crystal; symmetry; method; remark; total spin moment per formula unit [μB]
cubic MoGa12; Im-3m, No. 229; r²SCAN; -; 0.00
tetragonal Ca7Cu16ZnO32; P-4, No. 81; r²SCAN+U; -; 0.00
tetragonal Mo3Mn8In; P-4m2, No. 115; r²SCAN; -; 0.00
monoclinic Sb2Te3 (diantimony tritelluride); C2/m, No. 12; rev-vdW-DF2; -; 0.00
Pd2Ni; Immm; SOGGA; -; 1.48
cubic ScZr6N8; Fm-3m, No. 225; r²SCAN; -; 0.00
CsInSn2Te6; P1; r²SCAN; -; 0.00
Co6Ru; C2/m; GGA-PBEsol; another spin order may be lower; 8.63
Ruddlesden-Popper dicalcium manganate; I4_1/acd, No. 142; r²SCAN+U; -; 0.00
Si3O4BrCl3; C2; PBE0; -; 0.00
rhombohedral KNiPt3O8; R-3m, No. 166; r²SCAN+U; -; 1.00
monoclinic CoCu; Cm, No. 8; GGA-PBEsol; another spin order may be lower; 1.52
tetragonal Sr3Au2O4Cl2; I4/mmm, No. 139; optB86b-vdW; -; 0.00
Ti2MoCrB8; R3m; r²SCAN; -; 0.00
rhombohedral Nb4C3O2; R-3m, No. 166; r²SCAN; -; 0.00
CsLiSiF6; P3m1; r²SCAN0; -; 0.00
Rb4CuZn3F12; I4/mmm; r²SCAN; -; 0.00
tetragonal EuYClF4; P4/nmm, No. 129; r²SCAN; the magnetic order is undecided; 7.0
Ga2C; I-4m2; r²SCAN; -; 0.00
orthorhombic Fe2S2ClI; Pmm2, No. 25; vdW-DF-C09; another spin order may be lower; 1.86
Li7N2F; Cm; HSE; -; 0.00
monoclinic RbTcF4; C2/c, No. 15; r²SCAN+rVV10; -; 4.00
triclinic PbCu16Be7Ge8Te32; P1, No. 1; HSEsol; -; 0.00
monoclinic Al7O10; C2/m, No. 12; r²SCAN; -; 0.00
GaSn16(BF4)7F28; Cm; r²SCAN+rVV10; -; 0.00
orthorhombic Th3Cu4Sn4; Immm, No. 71; r²SCAN; -; 0.00
orthorhombic Ba2Cu2Se3; Pbam, No. 55; HSE; -; 0.00
orthorhombic Co6Ni2AgAl6; Fmmm, No. 69; DFT-LDA; another spin order may be lower; 6.43
orthorhombic CsAlGeSi4; Ama2, No. 40; r²SCAN; -; 0.00
orthorhombic Al2WO6; Pbcn, No. 60; r²SCAN; -; 0.00
orthorhombic MgInBr3; Pnma, No. 62; GGA-PBE; -; 0.00
orthorhombic Sr6Ir2In; Immm, No. 71; r²SCAN; -; 2.06